DFT results

Calculations on a Ca monovacancy (V_{Ca}) in rocksalt calcium oxide [#225] with r2SCAN with HSE06 band edges yield a zero phonon line (electron capture at charge -1) of 3.88 eV, a relaxation energy (electron capture at charge -1) of 0.92 eV, a mean phonon energy (electron capture at charge -1) of 50 meV, a lower bound on the Huang Rhys factor (electron capture at charge -1) of 18.3, a classical barrier to nonradiative capture (electron capture at charge -1) of 2.39 eV and an emission peak if radiative (electron capture at charge -1) of 2.96 eV.
Calculations on Ce substituting for In (Ce_{In}) in ordered In₁.₅Ga₀.₅O₃ [#148] with r2SCAN with HSE06 band edges (remark: further charges may be stable) yield a zero phonon line (hole capture at charge 0) of 2.08 eV, a relaxation energy (hole capture at charge 0) of 0.65 eV, a mean phonon energy (hole capture at charge 0) of 67 meV, a lower bound on the Huang Rhys factor (hole capture at charge 0) of 9.6, a classical barrier to nonradiative capture (hole capture at charge 0) of 0.79 eV and an emission peak if radiative (hole capture at charge 0) of 1.43 eV.